Simulation summary

crystal	space group	method	result	measured
Na3LiU3Se8	R-3m, no. 166	r2SCAN+rVV10	cohesive energy 4.46 eV/atom; density 5.93 g/cm³; formation energy with spin-orbit coupling -1.481 eV/atom	-
hcp La	P63/mmc	r2SCAN	cohesive energy 3.90 eV/atom; density 6.08 g/cm³	La (hexagonal close packed, P63/mmc): density = 6.145 g/cm³ (298 K); La (hexagonal, P63/mmc): cohesive energy = 4.47 eV per atom
Cs9AlO4	I4/mcm	r2SCAN+rVV10	cohesive energy 2.96 eV/atom; density 2.89 g/cm³	-
Li2MgPuO4	I-4m2	r2SCAN	cohesive energy 5.17 eV/atom; density 6.60 g/cm³	-